DFT results

[HSE06+BSE] Be2F3I (Cm): binding energy of the lowest direct exciton = 1.773 eV, energy of the lowest bright exciton = 4.634 eV, refractive index at 589 nm with excitons = 1.637
[HSE06+BSE] C2IKN2 (C2/m): binding energy of the lowest direct exciton = 2.001 eV, energy of the lowest bright exciton = 4.385 eV, refractive index at 589 nm with excitons = 1.749
[HSE06+BSE] C10H6Ga2F4N4 (C2/m): binding energy of the lowest direct exciton = 1.504 eV, energy of the lowest bright exciton = 3.582 eV, refractive index at 589 nm with excitons = 1.762
[HSE06+BSE] gallium niobium oxide GaNbO4 (C2/m): binding energy of the lowest direct exciton = 1.002 eV, energy of the lowest bright exciton = 4.671 eV, refractive index at 589 nm with excitons = 2.154
[HSE06+BSE] rubidium lithium oxide RbLiO (P4/nmm), at the lattice parameters of KLiO: binding energy of the lowest direct exciton = 0.644 eV, energy of the lowest bright exciton = 4.072 eV, refractive index at 589 nm with excitons = 1.895
[G0W0+BSE] NbVO5 (P4/nmm), +2% uniaxial strain along [001]: binding energy of the lowest direct exciton = 0.573 eV, refractive index at 589 nm with excitons = 2.358
[G0W0+BSE] O3S (P21/c), (010) plane strained biaxially by +3%: binding energy of the lowest direct exciton = 2.452 eV, energy of the lowest bright exciton = 7.845 eV, refractive index at 589 nm with excitons = 1.572
[G0W0+BSE] Rb2PdH6 (Fm-3m), +1% biaxial strain in the (001) plane: binding energy of the lowest direct exciton = 1.396 eV, refractive index at 589 nm with excitons = 1.760
[G0W0+BSE] Na2H4InO4Cl (P4/nmm): binding energy of the lowest direct exciton = 1.407 eV, energy of the lowest bright exciton = 5.271 eV, refractive index at 589 nm with excitons = 1.611
[evGW0+BSE] cesium niobium oxide CsNbO3 (P4mm), at the lattice parameters of TlNbO3: binding energy of the lowest direct exciton = 0.596 eV, refractive index at 589 nm with excitons = 2.084
[HSE06+BSE] Br4Cl2LuY (C2) (remark: doubtful): binding energy of the lowest direct exciton = 0.967 eV, energy of the lowest bright exciton = 4.399 eV, refractive index at 589 nm with excitons = 2.006